At the r2SCAN level, co-substituted Au3In (Ni on 7/18 Au sites, Bi on 1/6 In sites) (remark: it fails the test of stability) shows a relative volume change upon formation from the pure elements of -9.20 %, a ΔfH of -0.0362 eV/atom and a formation energy relative to competing phases of 0.081 eV/atom.
At the r2SCAN level, co-substituted Pd5In3 (Ag on 6/20 Pd sites, Ga on 6/12 In sites) shows a relative volume change upon formation from the pure elements of -11.24 %, a ΔfH of -0.4584 eV/atom and a formation energy relative to competing phases of 0.0453 eV/atom.
At the r2SCAN level, co-substituted NiGa (Co on 3/10 Ni sites, Sn on 4/10 Ga sites) (remark: it fails the test of stability) shows a relative volume change upon formation from the pure elements of -16.37 %, a ΔfH of -0.1307 eV/atom and a formation energy relative to competing phases of 0.1686 eV/atom.
At the r2SCAN level, NiAl3 with Fe on 2 of 8 Ni sites and Ga on 2 of 24 Al sites shows a relative volume change upon formation from the pure elements of -3.44 %, a ΔfH of -0.3329 eV/atom and a formation energy relative to competing phases of 0.0252 eV/atom.
At the r2SCAN level, AgIn2 with Fe on 2 of 8 Ag sites shows a relative volume change upon formation from the pure elements of -4.89 %, a ΔfH of 0.00665 eV/atom and a formation energy relative to competing phases of 0.039 eV/atom.
According to r2SCAN, stoichiometric Cu4Al has a relative volume change upon formation from the pure elements of -1.20 %, a ΔfH of -60.0 kJ/mol, a formation energy relative to competing phases of 18.0 kJ/mol, an E-modulus of 146 GPa, a K of 145 GPa and a shear modulus of 55 GPa.
According to r2SCAN, Ni3Al:Pt (6 Pt_Ni per 15 Ni sites) has a relative volume change upon formation from the pure elements of -5.33 %, a ΔfH of -0.610 eV/atom and a formation energy relative to competing phases of -0.029 eV/atom.
At the r2SCAN level, Pt3Sn:Cu (7 Cu_Pt per 15 Pt sites) (remark: it fails the test of stability) shows a relative volume change upon formation from the pure elements of -10.1 %, a ΔfH of -0.295 eV/atom and a formation energy relative to competing phases of 0.12 eV/atom.
At the r2SCAN level, Ag2Ga with In on 1 of 9 Ga sites shows a relative volume change upon formation from the pure elements of -6.48 %, a ΔfH of -0.0120 eV/atom and a formation energy relative to competing phases of 0.0041 eV/atom.
According to r2SCAN, co-substituted Ni3Sn4 (Co on 3/9 Ni sites, In on 1/12 Sn sites) has a relative volume change upon formation from the pure elements of -11.6 %, a ΔfH of -0.163 eV/atom and a formation energy relative to competing phases of 0.0047 eV/atom.
According to r2SCAN, stoichiometric CoZn13 has a relative volume change upon formation from the pure elements of -2.44 %, a ΔfH of -65.9 kJ/mol, a formation energy relative to competing phases of -22.1 kJ/mol, an E-modulus of 123.500 GPa, a K of 103.2 GPa and a shear modulus of 47.5 GPa.
According to r2SCAN, Pt3In7 has a relative volume change upon formation from the pure elements of -6.64 %, a ΔfH of -517.8 kJ/mol and a formation energy relative to competing phases of 10.2 kJ/mol.
According to r2SCAN, AgAl:Sb (1 Sb_Al per 10 Al sites) (remark: it fails the test of stability) has a relative volume change upon formation from the pure elements of -1.55 %, a ΔfH of 0.0219 eV/atom and a formation energy relative to competing phases of 0.068 eV/atom.
According to r2SCAN, stoichiometric Co2Al5 has a relative volume change upon formation from the pure elements of -6.42 %, a ΔfH of -281.4 kJ/mol, a formation energy relative to competing phases of -30.8 kJ/mol, an E-modulus of 232 GPa, a K of 139 GPa and a shear modulus of 95 GPa.
According to r2SCAN, co-substituted AuSn4 (Pt on 2/4 Au sites, In on 6/16 Sn sites) has a relative volume change upon formation from the pure elements of -2.35 %, a ΔfH of -0.231 eV/atom and a formation energy relative to competing phases of 0.034 eV/atom.
According to r2SCAN, co-substituted NiIn (Cu on 4/12 Ni sites, Zn on 5/12 In sites) (remark: it fails the test of stability) has a relative volume change upon formation from the pure elements of -0.331 %, a ΔfH of -0.140 eV/atom and a formation energy relative to competing phases of 0.054 eV/atom.
At the r2SCAN level, Pd5In3:Sb (1 Sb_In per 12 In sites) shows a relative volume change upon formation from the pure elements of -13.08 %, a ΔfH of -0.5697 eV/atom and a formation energy relative to competing phases of 0.0073 eV/atom.
At the r2SCAN level, NiSb3:Ga (10 Ga_Sb per 24 Sb sites) (remark: it fails the test of stability) shows a relative volume change upon formation from the pure elements of -1.11 %, a ΔfH of -0.1279 eV/atom and a formation energy relative to competing phases of 0.1419 eV/atom.
According to r2SCAN, stoichiometric PdIn has a relative volume change upon formation from the pure elements of -15.4 %, a ΔfH of -110.6 kJ/mol and a formation energy relative to competing phases of 0.132 kJ/mol.
At the r2SCAN level, co-substituted Ni5Sb2 (Zn on 10/20 Ni sites, In on 2/8 Sb sites) (remark: it fails the test of stability) shows a relative volume change upon formation from the pure elements of -12.0 %, a ΔfH of -0.0962 eV/atom and a formation energy relative to competing phases of 0.13 eV/atom.
According to r2SCAN, CuSn with In on 1 of 10 Sn sites has a relative volume change upon formation from the pure elements of -4.69 %, a ΔfH of -0.0516 eV/atom and a formation energy relative to competing phases of -0.0023 eV/atom.
At the r2SCAN level, Pt3Sb2:Zn (2 Zn_Sb per 8 Sb sites) (remark: it fails the test of stability) shows a relative volume change upon formation from the pure elements of -7.40 %, a ΔfH of -0.348 eV/atom and a formation energy relative to competing phases of 0.068 eV/atom.
At the r2SCAN level, co-substituted Pd5Bi2 (Pt on 6/20 Pd sites, Zn on 2/8 Bi sites) (remark: it fails the test of stability) shows a relative volume change upon formation from the pure elements of -11.59 %, a ΔfH of -0.2345 eV/atom and a formation energy relative to competing phases of 0.0626 eV/atom.
At the r2SCAN level, Pt2Al3:In (1 In_Al per 12 Al sites) shows a relative volume change upon formation from the pure elements of 0.642 %, a ΔfH of -1.027 eV/atom and a formation energy relative to competing phases of 0.022 eV/atom.
At the r2SCAN level, PdAl2 shows a relative volume change upon formation from the pure elements of 9.94 %, a ΔfH of -184.5 kJ/mol and a formation energy relative to competing phases of 11.4 kJ/mol.
At the r2SCAN level, AgIn with Cu on 4 of 10 Ag sites and Ga on 3 of 10 In sites (remark: it fails the test of stability) shows a relative volume change upon formation from the pure elements of -4.87 %, a ΔfH of 0.0317 eV/atom and a formation energy relative to competing phases of 0.099 eV/atom.
At the r2SCAN level, Pd3Pb with Fe on 2 of 15 Pd sites and Sn on 1 of 5 Pb sites (remark: it fails the test of stability) shows a relative volume change upon formation from the pure elements of -10.2 %, a ΔfH of -0.254 eV/atom and a formation energy relative to competing phases of 0.078 eV/atom.
At the r2SCAN level, AuAl2 with Pt on 1 of 7 Au sites and Sn on 7 of 14 Al sites (remark: it fails the test of stability) shows a relative volume change upon formation from the pure elements of 5.48 %, a ΔfH of -0.329 eV/atom and a formation energy relative to competing phases of 0.070 eV/atom.
According to r2SCAN, co-substituted Cu10Sn3 (Au on 10/20 Cu sites, Ga on 2/6 Sn sites) (remark: it fails the test of stability) has a relative volume change upon formation from the pure elements of -5.04 %, a ΔfH of -0.0457 eV/atom and a formation energy relative to competing phases of 0.070 eV/atom.
At the r2SCAN level, Ni3Sb shows a relative volume change upon formation from the pure elements of -20.6 %, a ΔfH of -38.88 kJ/mol, a formation energy relative to competing phases of 10.4 kJ/mol, an E-modulus of 160 GPa, a K of 188 GPa and a shear modulus of 59 GPa.
At the r2SCAN level, Ag9In4 shows a relative volume change upon formation from the pure elements of -6.21 %, a ΔfH of -70.3 kJ/mol and a formation energy relative to competing phases of -18.3 kJ/mol.
According to r2SCAN, stoichiometric Cu6Sn5 has a relative volume change upon formation from the pure elements of -5.93 %, a ΔfH of -40.8 kJ/mol, a formation energy relative to competing phases of 9.1 kJ/mol, an E-modulus of 118.600 GPa, a K of 94.1 GPa and a shear modulus of 46.0 GPa.